MoTe2 (space group P21/m, no. 11) by PBE+D3(BJ) → conventional cell volume 290.9 Å³, number of atoms in the cell 12, volume per atom 24.24 Å³
half-Heusler LuNiSb (space group F-43m) by LDA → conventional cell volume (12 atoms) 227.6 Å³, volume per atom 18.97 Å³
AgCd2InSe4 (space group I-4, no. 82) by PBEsol → cell volume (Z = 2) 443.2 Å³
Ge4Si3C (space group Pm) by HSE06 → volume of the unit cell 149.1 Å³, number of formula units Z 1, volume per atom 18.64 Å³
Rb2Cs2ThO4 (space group C2/m) by r2SCAN+D4 → volume of the conventional unit cell 433.5 Å³, number of formula units Z 2
CaBeCl4 (space group I41/amd, no. 141) by r2SCAN → unit-cell volume (Z = 4) 564.0 Å³
TlPb2O2Br (space group Cmcm) by HSE06+D3 → conventional cell volume (24 atoms) 649.7 Å³
K2HI (space group P4/mmm, no. 123) by PBEsol → conventional cell volume 147.8 Å³, number of formula units Z 1